{"formula": "ordered HgSe0.5S0.25Te0.25", "sg": "Amm2, orthorhombic", "xc": "r2SCAN meta-GGA", "conventional cell volume (16 atoms) [Å³]": 481.5}
{"formula": "ZrHfSe2Te2", "sg": "P2/m", "xc": "rVV10", "cell volume [Å³]": 173.3, "number of formula units Z": 1}
{"formula": "rock-salt ScN", "xc": "LAK", "cell volume [Å³]": 93.45, "number of formula units Z": 4}
{"formula": "CaAuBi", "sg": "P6_3/mmc, hexagonal", "xc": "DFT (PBEsol)", "volume of the conventional unit cell (6 atoms) [Å³]": 158.1}
{"formula": "AgSn4Se5", "sg": "I4/m, tetragonal", "xc": "r2SCAN meta-GGA", "unit cell volume [Å³]": 512.0, "number of atoms in the cell": 20}
{"formula": "K4Ta3NbO12", "sg": "Im-3m, cubic", "xc": "r2SCAN meta-GGA", "unit cell volume [Å³]": 510.5, "number of formula units Z": 2}
{"formula": "KTlS", "sg": "P3m1, trigonal", "xc": "PBEsol+D3(BJ)", "cell volume (Z = 1) [Å³]": 88.16}
{"formula": "TiOCl", "sg": "Pmmn, orthorhombic", "xc": "r2SCAN+D3(BJ)", "cell volume [Å³]": 96.22, "number of formula units Z": 2}
{"formula": "NbFeGa", "sg": "Cmcm, orthorhombic", "xc": "r2SCAN meta-GGA", "cell volume V (24 atoms) [Å³]": 346.1}
{"formula": "InRhO3", "sg": "P2_1/c, monoclinic", "xc": "r2SCAN meta-GGA", "cell volume [Å³]": 440.8, "number of formula units Z": 8}
{"formula": "In8GeO8", "sg": "Fm-3m", "xc": "DFT (PBEsol)", "unit cell volume [Å³]": 1155, "number of formula units Z": 4}
{"formula": "BaCuPdF6", "sg": "C2, monoclinic", "xc": "r2SCAN+U", "unit cell volume (18 atoms) [Å³]": 295.9}
{"formula": "Cs2NaLiTeSe", "sg": "I2_12_12_1, orthorhombic", "xc": "PET-OMat-S (machine-learned potential)", "unit cell volume [Å³]": 864.2, "number of formula units Z": 4, "volume per atom [Å³]": 36.01}
{"formula": "SrCaSiO4", "sg": "Pnma, orthorhombic", "xc": "r2SCAN meta-GGA", "unit-cell volume (28 atoms) [Å³]": 364.0}
{"formula": "Cu2HgIn2Se3S2", "sg": "Cm, monoclinic", "xc": "DFT-LDA", "unit-cell volume [Å³]": 460.2, "number of atoms in the cell": 20}
{"formula": "HP-Bi2O3", "xc": "optB86b-vdW", "unit cell volume (Z = 4) [Å³]": 313.2}